- Si2GeSn in P-4m2, No. 115: GFN1-xTB (tight binding) cell volume V 99.79 Å³, number of formula units Z 1
- paramelaconite (Cu4O3): PET-OMat-S (machine-learned potential) unit cell volume (Z = 4) 342.3 Å³, volume per atom 12.22 Å³
- Ni2LaB2C in I4/mmm, No. 139: r2SCAN-L unit cell volume (12 atoms) 140.4 Å³, volume per atom 11.70 Å³
- CdHgS2 in Cm: rev-vdW-DF2 unit cell volume 633.6 Å³, number of formula units Z 6
- CuLiIBr in P3m1, No. 156: PBEsol unit cell volume (4 atoms) 103.3 Å³
- WHfN2 in P3m1, No. 156: PET-OMat-S (machine-learned potential) cell volume V 53.85 Å³, number of atoms in the cell 4
- Ga4C in Pm-3m, No. 221: MACE-MPA-0 (machine-learned potential) cell volume V (Z = 1) 79.36 Å³, volume per atom 15.87 Å³
- AlGaBeO4 in Pnma, No. 62: r2SCAN unit cell volume (28 atoms) 240.0 Å³, volume per atom 8.570 Å³
- FeW3S4 in P-1, No. 2: PBEsol cell volume V (16 atoms) 257.4 Å³
- WMo3Se8 in R3m, No. 160: HSE06+D3 volume of the unit cell (hexagonal axes) 727.2 Å³, number of atoms in the cell 36
- Sn4Sr4AsP3 in Cm, No. 8: r2SCAN conventional cell volume (24 atoms) 691.0 Å³
- NiPtSi in F-43m, No. 216: PBEsol cell volume (12 atoms) 171.3 Å³, volume per atom 14.28 Å³